Calculated properties

Calculations on CoRh2Pt6 [#69] with DFT-r2SCAN yield a distance to the convex hull of 0.0 meV per atom, a cohesive energy (E_coh) of 5.60 eV atom⁻¹, a DOS at E_F of 0.96 per eV per atom, a band-structure Sommerfeld coefficient γ_band of 20.43 mJ/(mol K²), a volumetric mass density of 18.13 g/cc and a formation enthalpy with spin-orbit coupling of -0.073 eV atom⁻¹.
With r2SCAN+U, we obtain for Cu2NiGeO4 [P2/m] a phonon entropy at 50 K of 12.0 J/(mol K), a phonon entropy at 100 K of 42.4 J/(mol K), a phonon entropy at 200 K of 104.8 J/(mol K), a phonon entropy at 298 K of 159.2 J/(mol K), a phonon entropy at 600 K of 278.4 J/(mol K) and a phonon entropy at 1000 K of 375.2 J/(mol K).
With DFT-r2SCAN, we obtain for LaNi2RhGa4 [#166] a distance to the convex hull of 75 meV per atom, a cohesive energy (E_coh) of 4.33 eV atom⁻¹, a DOS at E_F of 0.41 per eV per atom, a band-structure Sommerfeld coefficient γ_band of 7.68 mJ/(mol K²) and a volumetric mass density of 7.97 g/cc.
With PBEsol+DMFT, we obtain for WV3S4Se2Te2 [#156] an electronic specific heat coefficient of 55.60 mJ/(mol K²).
With r2SCAN, harmonic, we obtain for LaAl2N3 [#36] an upper edge divided by lower edge of the lowest-frequency gap in the r2SCAN phonon spectrum (set to 1 without a gap) of 1.08, a r2SCAN ZPE of 79.0 meV per atom and a S_vib(298 K, r2SCAN) of 100.2 J/(mol K).
Calculations on LaCo2Ga [#166] with PBEsol+DMFT yield an electronic specific heat coefficient of 22.716 mJ/(mol K²).
Calculations on Gd2ReC2 [#62] with DFT-r2SCAN yield a distance to the convex hull of 0.0 meV per atom, a cohesive energy (E_coh) of 6.64 eV atom⁻¹, a DOS at E_F of 0.19 per eV per atom, a band-structure Sommerfeld coefficient γ_band of 2.20 mJ/(mol K²), a volumetric mass density of 10.22 g/cc and a formation enthalpy with spin-orbit coupling of -0.465 eV atom⁻¹.
Calculations on YMgNi17 [#160] with DFT-r2SCAN yield a distance to the convex hull of 56 meV per atom, a cohesive energy (E_coh) of 4.53 eV atom⁻¹, a DOS at E_F of 0.98 per eV per atom, a band-structure Sommerfeld coefficient γ_band of 44.1 mJ/(mol K²) and a volumetric mass density of 8.08 g/cc.
With PET-OMAD-S (machine-learned potential), we obtain for Mg4Cu3AgSb4 [#215] a mean linear thermal expansivity at room temperature of 17.99 ppm/°C, a mode-averaged Grüneisen parameter at room temperature of 1.845, a C_p at room temperature of 293.5 J/(mol K) and an entropy at 298.15 K of 427.2 J/(mol K).
Calculations on Ta2VRu5 [#55] with DFT-r2SCAN yield a distance to the convex hull of 0.0 meV per atom, a cohesive energy (E_coh) of 6.89 eV atom⁻¹, a DOS at E_F of 0.35 per eV per atom, a band-structure Sommerfeld coefficient γ_band of 6.72 mJ/(mol K²), a volumetric mass density of 13.06 g/cc and a formation enthalpy with spin-orbit coupling of -0.388 eV atom⁻¹.
Calculations on Mg2HgGe [Fm-3m] with DFT-PBEsol yield a lowest optical phonon frequency at Γ (imaginary shown as negative) of 73.73 cm-1, a mean linear thermal expansivity at room temperature of 21.42 ppm/°C, a mode-averaged Grüneisen parameter at room temperature of 1.867, a C_p at room temperature of 99.52 J/(mol K) and an entropy at 298.15 K of 170.72 J/(mol K).
With PBEsol+DMFT, we obtain for FePb [P6/mmm] an electronic specific heat coefficient of 89.54 mJ/(mol K²).